W₃V₄ [#139]; PBEsol+DMFT; electronic specific heat coefficient Cel/T 21.546 mJ/(mol K²)